zinc-blende AlAs (F-43m), Be on Al's site next to O on As's site by hybrid DFT (HSE06) => pair binding energy for (Be_Al-O_As)× from Be_Al′ + O_As• (positive if bound) 1.05 eV
Ca3Rh2Ge4 (C2/m) by DFT (r2SCAN) => C44 36.8 GPa, C55 41.8 GPa, C66 51.0 GPa, C15 9.7 GPa, C25 -7.6 GPa, C35 -18.2 GPa